First-principles data

When MoCrF7 [Cmcm] is calculated with r2SCAN+U+rVV10 (remark: the magnetic order is undecided), the largest atomic magnetic moment is 2.39 μ_B, the Js is 0.00 T and the energy advantage of parallel spin alignment over the best alternative arrangement is -19 meV per magnetic atom.
When a (11-20)-oriented slab of ordered Hf0.75Ti0.25P (about 7 Å thick) is calculated with hybrid DFT (HSE06), the work function is 4.02 eV.
When Sc6CSb2 [Fm-3m] is calculated with DFT (r2SCAN), the mean-field transition temperature TMF is 476 K, the paramagnetic Curie–Weiss temperature is 476 K and the spin-wave bandwidth is 594 meV.
We ran HSE06+D3 on alpha-MoMnO4 (remark: D3 may have made this false) and found that its calculated direct band gap is 3.59 eV.